Calculated properties

| formula | space group | method | result |
|---|---|---|---|
| cesium cadmium yttrium fluoride CsCdYF6 | P312 | PBEsol | volume of the unit cell 194.0 Å³; number of formula units Z 1 |
| zinc-blende CdTe | F-43m | PBE | unit cell volume (Z = 4) 289.1 Å³ |